First-principles data

At the PBEsol level, the (101̄0) surface of V-Cr compound V₅Cr (#194) (4.3-Å-thick slab) shows a density of states within about 0.2 eV of the Fermi level of 1.604 states/eV per atom.